First-principles data

Q: What does r2SCAN+SOC give for Hf$_{6}$NiGe$_{2}$ (space group P$\bar{6}$2m)?
A: The volume of the unit cell (9 atoms) is 170.0 Å³.

Q: What does PET-OMAD-S+D3(BJ) (machine-learned potential) give for BeZnTe$_{2}$ (space group P$\bar{4}$m2)?
A: The volume of the unit cell (4 atoms) is 96.25 Å³.

Q: What does SevenNet-l3i5 (machine-learned potential) give for Zr4HfN5 (space group R-3m)?
A: The volume of the unit cell (hexagonal axes) is 364.9 Å³ and the number of formula units Z is 3.

Task: estimate the DFT (PBEsol) result for Zr$_{4}$Ag$_{3}$Au$_{5}$ (space group I4mm).
Answer: volume of the unit cell 445.2 Å³ and number of formula units Z 2

Q: What does DFT (PBEsol) give for CaIrRuGe$_{2}$ (space group I$\bar{4}$m2)?
A: The volume of the unit cell (10 atoms) is 177.1 Å³ and the volume per atom is 17.71 Å³.

Task: estimate the DFT (PBEsol) result for Rb$_{2}$AuI (space group P4/mmm).
Answer: volume of the unit cell 148.6 Å³, number of formula units Z 1 and volume per atom 37.16 Å³

Q: What does HSE06 hybrid DFT give for FeNi$_{2}$Te$_{4}$ (space group C2/m)?
A: The volume of the unit cell (14 atoms) is 276.8 Å³.

Q: What does r2SCAN+U give for MgCo2O3 (space group I4/mmm)?
A: The volume of the unit cell (12 atoms) is 114.6 Å³.

Task: estimate the SevenNet-0 (machine-learned potential) result for Hf$_{4}$Pt$_{3}$Pd (space group Pm).
Answer: volume of the unit cell (Z = 1) 149.7 Å³ and volume per atom 18.71 Å³

Q: What does SevenNet-0 (machine-learned potential) give for AcFeO6Cl (space group P312)?
A: The volume of the unit cell is 120.7 Å³ and the number of formula units Z is 1.

Task: estimate the PET-OMat-S (machine-learned potential) result for Ca$_{2}$Pb$_{3}$SnSb$_{2}$ (space group P$\bar{4}$m2).
Answer: volume of the unit cell 234.8 Å³ and number of formula units Z 1

Q: What does r2SCAN meta-GGA give for CaPd$_{6}$TiSe$_{2}$S$_{6}$ (space group R$\bar{3}$)?
A: The volume of the unit cell (hexagonal axes) is 883.7 Å³ and the number of formula units Z is 3.

Q: What does r2SCAN meta-GGA give for CuIn2S4 (space group Imma)?
A: The volume of the unit cell (Z = 4) is 599.2 Å³ and the volume per atom is 21.40 Å³.

Q: What does DFT-LDA give for defect chalcopyrite zinc aluminum selenide?
A: The volume of the unit cell is 318.4 Å³ and the number of atoms in the cell is 14.

Q: What does r2SCAN meta-GGA give for CaCu3Ge2V2O12 (space group Pn-3)?
A: The volume of the unit cell is 381.2 Å³ and the number of atoms in the cell is 40.

Task: estimate the CAM-B3LYP result for MgCdZn3SSe4 (space group Cm).
Answer: volume of the unit cell 483.8 Å³ and number of formula units Z 2

Q: What does r2SCAN+U give for NaCa$_{2}$CeO$_{4}$ (space group I4/mmm)?
A: The volume of the unit cell is 230.9 Å³ and the number of atoms in the cell is 16.

Q: What does DFT (PBEsol) give for RhAl$_{2}$ (space group I4/mmm) (remark: doubtful: it relaxed to a cell whose proportions differ from the given one's by over 8%)?
A: The volume of the unit cell is 83.58 Å³ and the number of atoms in the cell is 6.

Q: What does vdW-DF2 give for ScAl2B5N8 (space group P3m1)?
A: The volume of the unit cell (16 atoms) is 193.9 Å³ and the volume per atom is 12.12 Å³.

Q: What does r2SCAN meta-GGA give for OsSiTe (space group Pmn2$_{1}$)?
A: The volume of the unit cell (6 atoms) is 112.9 Å³ and the volume per atom is 18.82 Å³.

Q: What does MACE-MPA-0 (machine-learned potential) give for TlGaSe$_{2}$ (thallium gallium diselenide) (space group I222)?
A: The volume of the unit cell is 441.6 Å³ and the number of atoms in the cell is 16.

Q: What does PET-OMat-S (machine-learned potential) give for Pt$_{2}$Al$_{3}$ (space group P$\bar{3}$m1)?
A: The volume of the unit cell (5 atoms) is 81.43 Å³ and the volume per atom is 16.29 Å³.

Task: estimate the DFT (PBE) result for YAuIn (space group P$\bar{6}$2m).
Answer: volume of the unit cell (9 atoms) 209.0 Å³

Task: estimate the HISS+SOC result for W$_{3}$N$_{2}$ (space group R$\bar{3}$c).
Answer: volume of the unit cell (hexagonal axes) 334.0 Å³ and number of atoms in the cell 30

Task: estimate the PET-OMat-S (machine-learned potential) result for Sc$_{2}$MnCdC (space group P4/mmm) (remark: not the ground state).
Answer: volume of the unit cell (5 atoms) 80.54 Å³ and volume per atom 16.11 Å³

Task: estimate the r2SCAN meta-GGA result for rock-salt YSe (space group Fm-3m).
Answer: volume of the unit cell 191.0 Å³ and number of atoms in the cell 8

Q: What does r2SCAN meta-GGA give for CaMg$_{8}$Cu$_{4}$ (space group I4/mmm)?
A: The volume of the unit cell is 487.8 Å³ and the number of formula units Z is 2.

Task: estimate the optB86b-vdW result for ZrSnSe$_{4}$ (space group Imm2).
Answer: volume of the unit cell (12 atoms) 313.6 Å³ and volume per atom 26.13 Å³

Task: estimate the PET-OMAD-S (machine-learned potential) result for Rb$_{2}$Mg$_{2}$PAs (space group P4mm).
Answer: volume of the unit cell 162.8 Å³, number of atoms in the cell 6 and volume per atom 27.13 Å³

Q: What does r2SCAN meta-GGA give for Nb$_{4}$TcTe$_{4}$ (space group I4/m)?
A: The volume of the unit cell is 415.1 Å³, the number of atoms in the cell is 18 and the volume per atom is 23.06 Å³.

Task: estimate the MACE-MPA-0 (machine-learned potential) result for CoRuAl (space group I4mm).
Answer: volume of the unit cell 74.80 Å³, number of formula units Z 2 and volume per atom 12.47 Å³

Q: What does PET-OMat-S (machine-learned potential) give for TaVO$_{5}$ (space group Pm)?
A: The volume of the unit cell is 90.92 Å³ and the number of formula units Z is 1.